Computed values

Calculations on Nb2MoRu4Ir (space group P4/mmm) with BEEF-vdW yield a cell volume of 121.8 Å³ and a number of formula units Z of 1.
Calculations on TaC (space group P6_3/mmc) with r2SCAN yield a unit cell volume of 179.8 Å³ and a number of formula units Z of 8.
With HSE06+D3(BJ), we obtain for GaCl (space group C2/m) a volume of the unit cell of 212.9 Å³, a number of atoms in the cell of 8 and a volume per atom of 26.61 Å³.
Calculations on EuCr2As2 (space group I4/mmm) with r2SCAN yield a unit cell volume (10 atoms) of 199.7 Å³.